Crystal & Space group & Theory & Remark & Result & lab value \\
\hline
Ba$_3$(BO$_3$)P & P6$_3$/mmc & DFT-r2SCAN & - & hull distance 0.0 meV atom⁻¹; energy of cohesion 5.53 eV per atom; density 4.65 g/cm^3 & - \\
magnesium manganite & Cc & r²SCAN+U & - & hull distance 18 meV atom⁻¹; density 4.38 g/cm^3 & - \\
CsSmW$_2$O$_8$ & P$\bar{3}$m1 & DFT-r2SCAN & 4f levels left out & hull distance 44 meV atom⁻¹; density 4.87 g/cm^3; ΔH$_f$ (incl. SOC) -2.689 eV per atom & - \\
Bi2Se3 & P21/m & r²SCAN+rVV10 & - & hull distance 36 meV atom⁻¹; energy of cohesion 3.04 eV per atom; density 7.06 g/cm^3; ΔH$_f$ (incl. SOC) -0.294 eV per atom & Bi2Se3 (R-3m): cohesive energy 2.62 eV per atom (heats of formation), density 7500 kg/m³, formation enthalpy -145.5 kJ/mol (298.15 K) \\
BaPbF$_4$ & P4/mmm & DFT-r2SCAN & - & hull distance 7 meV atom⁻¹; energy of cohesion 4.76 eV per atom; density 6.29 g/cm^3; ΔH$_f$ (incl. SOC) -3.298 eV per atom & - \\
RbSbSiS4 & P21/m & r²SCAN+rVV10 & - & hull distance 23 meV atom⁻¹; energy of cohesion 3.82 eV per atom; density 3.25 g/cm^3; ΔH$_f$ (incl. SOC) -0.849 eV per atom & - \\
SnGe2Se3 & P3m1 & r²SCAN+rVV10 & - & hull distance 63 meV atom⁻¹; energy of cohesion 3.54 eV per atom; density 5.71 g/cm^3; ΔH$_f$ (incl. SOC) -0.254 eV per atom & - \\
Sr2CaV2O8 & R-3m & DFT-r2SCAN & - & hull distance 18 meV atom⁻¹; energy of cohesion 5.99 eV per atom; density 4.14 g/cm^3 & - \\
K2Sc2ZrTe6 & C2/m & r²SCAN+rVV10 & - & hull distance 10 meV atom⁻¹; energy of cohesion 4.20 eV per atom; density 4.55 g/cm^3; ΔH$_f$ (incl. SOC) -1.350 eV per atom & - \\
vanadium oxytrifluoride & Cmc2$_1$ & r²SCAN+rVV10 & - & hull distance 12 meV atom⁻¹; energy of cohesion 4.97 eV per atom; density 3.43 g/cm^3 & VOF3 (phase not stated): density 2.459 g/cm³ (293 K, pycnometry) \\
HfNbO4 & No. 109 & DFT-r2SCAN & - & hull distance 87 meV atom⁻¹; energy of cohesion 7.24 eV per atom; density 7.54 g/cm^3; ΔH$_f$ (incl. SOC) -3.209 eV per atom & - \\
Rb$_2$GeF$_4$ & Cmcm & DFT-r2SCAN & - & hull distance 71 meV atom⁻¹; energy of cohesion 3.95 eV per atom; density 3.55 g/cm^3 & - \\
Na2PbCl6 & R-3 & r²SCAN+rVV10 & - & hull distance 21 meV atom⁻¹; energy of cohesion 2.94 eV per atom; density 3.31 g/cm^3; ΔH$_f$ (incl. SOC) -1.443 eV per atom & - \\
ZnMnO(AsO$_4$) & Pnma & r²SCAN+U & - & hull distance 26 meV atom⁻¹; density 4.50 g/cm^3 & - \\
KCd$_2$MnBr$_8$ & P$\bar{1}$ & r²SCAN+U+rVV10 & - & hull distance 107 meV atom⁻¹; density 4.31 g/cm^3 & - \\
ZrP2S6 & R3 & r²SCAN+rVV10 & - & hull distance 11 meV atom⁻¹; energy of cohesion 4.29 eV per atom; density 2.70 g/cm^3 & - \\
C$_{24}$H$_{30}$Co$_2$N$_4$O$_{16}$ & P$\bar{1}$ & r²SCAN+rVV10 & - & hull distance 143 meV atom⁻¹; energy of cohesion 4.89 eV per atom; density 1.83 g/cm^3 & - \\
PbInBrF$_2$ & P2$_1$/m & r²SCAN+rVV10 & - & hull distance 96 meV atom⁻¹; energy of cohesion 3.60 eV per atom; density 6.02 g/cm^3; ΔH$_f$ (incl. SOC) -1.723 eV per atom & - \\
K2Pb2S6U & No. 12 & r²SCAN+rVV10 & - & hull distance 39 meV atom⁻¹; energy of cohesion 4.15 eV per atom; density 4.79 g/cm^3; ΔH$_f$ (incl. SOC) -1.168 eV per atom & - \\
weberite Na$_2$CuGaF$_7$ & - & DFT-r2SCAN & - & hull distance 10 meV atom⁻¹; energy of cohesion 4.04 eV per atom; density 3.85 g/cm^3 & - \\
Li$_2$CeAs$_2$ & P$\bar{3}$m1 & DFT-r2SCAN & - & hull distance 12 meV atom⁻¹; energy of cohesion 3.72 eV per atom; density 4.68 g/cm^3 & - \\
Na$_2$TeCl$_6$ & R$\bar{3}$ & r²SCAN+rVV10 & - & hull distance 7 meV atom⁻¹; energy of cohesion 2.80 eV per atom; density 2.72 g/cm^3; ΔH$_f$ (incl. SOC) -1.386 eV per atom & - \\
C$_6$H$_3$KN$_8$O$_9$ & P$\bar{1}$ & r²SCAN+rVV10 & - & hull distance 666 meV atom⁻¹; energy of cohesion 4.61 eV per atom; density 2.07 g/cm^3 & - \\
Cs2PbICl3 & I4mm & r²SCAN+rVV10 & - & hull distance 22 meV atom⁻¹; energy of cohesion 3.24 eV per atom; density 4.09 g/cm^3; ΔH$_f$ (incl. SOC) -1.765 eV per atom & - \\
KMnHP$_3$O$_{10}$ & P$\bar{1}$ & r²SCAN+U & - & hull distance 0.0 meV atom⁻¹; density 2.73 g/cm^3 & - \\
ZrN2I4 & P-1 & r²SCAN+rVV10 & - & hull distance 53 meV atom⁻¹; energy of cohesion 3.77 eV per atom; density 4.23 g/cm^3; ΔH$_f$ (incl. SOC) -0.707 eV per atom & - \\
LiIn2NpCl6 & C2/m & r²SCAN+rVV10 & - & hull distance 63 meV atom⁻¹; energy of cohesion 3.75 eV per atom; density 4.19 g/cm^3; ΔH$_f$ (incl. SOC) -1.752 eV per atom & - \\
Y$_2$CS & P6$_3$/mmc & DFT-r2SCAN & - & hull distance 28 meV atom⁻¹; energy of cohesion 6.21 eV per atom; density 4.79 g/cm^3 & - \\
LiNpSeS & R3m & DFT-r2SCAN & - & hull distance 32 meV atom⁻¹; energy of cohesion 4.68 eV per atom; density 6.34 g/cm^3 & - \\
YBi$_2$InO$_6$ & P2$_1$/c & DFT-r2SCAN & - & hull distance 57 meV atom⁻¹; energy of cohesion 4.85 eV per atom; density 8.29 g/cm^3; ΔH$_f$ (incl. SOC) -1.943 eV per atom & - \\
ordered Mg$_{0.5}$Cd$_{0.5}$S & P1 & DFT-r2SCAN & - & hull distance 76 meV atom⁻¹; energy of cohesion 3.34 eV per atom; density 3.57 g/cm^3 & - \\
CeAcN2I & P21/m & r²SCAN+rVV10 & - & hull distance 0.0 meV atom⁻¹; energy of cohesion 5.59 eV per atom; density 6.72 g/cm^3; ΔH$_f$ (incl. SOC) -1.740 eV per atom & - \\